Simulation summary

Ni2Pt3Co2Fe (P4mm) was studied in EAM (force field) (remark: doubtful: it relaxed to a cell whose proportions differ from the given one's by over 8%), where its conventional cell volume (8 atoms) equals 96.80 Å³ and its volume per atom equals 12.10 Å³.
Within r2SCAN meta-GGA, TlScB2O6 (R-3) is found to have a cell volume (hexagonal axes, Z = 3) of 322.2 Å³.
GaAl3Zn2Se4S4 (P222) was studied in DFT (PBEsol), where its unit-cell volume equals 304.0 Å³, its number of atoms in the cell equals 14 and its volume per atom equals 21.71 Å³.
Within r2SCAN meta-GGA, RhIrLa2Mg4 (Amm2) is found to have a unit cell volume of 366.9 Å³ and a number of atoms in the cell of 16.
Ge4SeS3 (Pm) was studied in DFT (PBE), where its volume of the unit cell equals 172.3 Å³ and its number of formula units Z equals 1.
Fe3Rh12Zn (P4/mmm) was studied in r2SCAN meta-GGA, where its volume of the conventional unit cell (16 atoms) equals 216.2 Å³.
TiZnGa (P-6m2) was studied in SevenNet-l3i5 (machine-learned potential), where its unit-cell volume equals 46.92 Å³ and its number of atoms in the cell equals 3.
boron arsenide (BAs) (P63/mmc) was studied in DFT-LDA, where its conventional cell volume equals 70.10 Å³ and its number of atoms in the cell equals 4.
Hf3Ta3C4Ge2 (P3m1) was studied in rev-vdW-DF2, where its unit-cell volume equals 206.7 Å³ and its number of formula units Z equals 1.
Ba5As3 (P63/mcm) was studied in r2SCAN meta-GGA, where its cell volume V equals 604.2 Å³, its number of formula units Z equals 2 and its volume per atom equals 37.76 Å³.
Zn2CdHgS4 (P-42m) was studied in PET-OMat-S (machine-learned potential), where its volume of the unit cell (8 atoms) equals 185.5 Å³.
Within r2SCAN meta-GGA, orthorhombic sodium fluoroborate is found to have a conventional cell volume (Z = 4) of 280.3 Å³ and a volume per atom of 11.68 Å³.
Within rVV10, GaSeF (C2/m) is found to have a volume of the conventional unit cell (12 atoms) of 237.1 Å³ and a volume per atom of 19.76 Å³.
GeSb2Te4 (I-4m2) was studied in DFT (PBEsol), where its cell volume V equals 427.2 Å³ and its number of atoms in the cell equals 14.
UPSe (P4/nmm) was studied in DFT (PBEsol), where its unit cell volume equals 118.5 Å³ and its number of formula units Z equals 2.
AsNO (Cc) was studied in SCAN+rVV10, where its unit-cell volume (12 atoms) equals 176.0 Å³ and its volume per atom equals 14.67 Å³.
TiZrN2 (R-3m) was studied in DFT (PBE), where its conventional cell volume (hexagonal axes) equals 131.5 Å³, its number of formula units Z equals 3 and its volume per atom equals 10.96 Å³.
Within DFT (PBEsol), galena (lead(II) sulfide) is found to have a conventional cell volume of 204.7 Å³ and a number of formula units Z of 4.
Within GFN1-xTB (tight binding), In4PAs3 (R3m) is found to have a unit cell volume (hexagonal axes, 24 atoms) of 664.2 Å³ and a volume per atom of 27.67 Å³.
MgBa2Se3 (Pnma) was studied in r²SCAN+rVV10, where its volume of the unit cell equals 734.2 Å³, its number of atoms in the cell equals 24 and its volume per atom equals 30.59 Å³.
Within PBE+D3(BJ), Ag2Pb3 (P-3m1) is found to have a unit-cell volume (Z = 1) of 132.6 Å³.
Zr3HfSe8 (P1) was studied in WC, where its cell volume equals 269.7 Å³ and its number of formula units Z equals 1.
Within PET-OMAD-S (machine-learned potential), Co4AuNa3O8 (Imm2) is found to have a unit cell volume of 322.7 Å³ and a number of formula units Z of 2.
WTi2Si6 (C2/m) was studied in PET-MAD-S 1.6 (machine-learned potential), where its conventional cell volume (18 atoms) equals 247.0 Å³.
Zn2Ga2N2SO (Pm) was studied in vdW-DF-cx, where its conventional cell volume (Z = 1) equals 109.2 Å³.
Al2InN3 (I-4m2) was studied in revPBE, where its volume of the unit cell (12 atoms) equals 149.5 Å³ and its volume per atom equals 12.46 Å³.
InAl3N2As2 (P3m1) was studied in HSE06 hybrid DFT, where its conventional cell volume equals 138.8 Å³ and its number of atoms in the cell equals 8.
NbCrBa2O6 (Fm-3m) was studied in DFT (PBEsol) (remark: not the ground state), where its unit cell volume equals 509.5 Å³ and its number of atoms in the cell equals 40.
Within MACE-MPA-0 (machine-learned potential), NbRu3Al2 (Cmmm) is found to have a unit-cell volume (Z = 2) of 174.8 Å³.
Within r²SCAN+rVV10, ErLa2Cs3Te6 (C2/m) is found to have a unit-cell volume of 990.2 Å³ and a number of formula units Z of 2.
AlGa2N3 (C2221) was studied in HSE06 hybrid DFT, where its unit cell volume equals 265.1 Å³ and its number of formula units Z equals 4.
Within r2SCAN meta-GGA, AlLuH6 (R-3m) is found to have a unit cell volume (hexagonal axes) of 191.6 Å³ and a number of formula units Z of 3.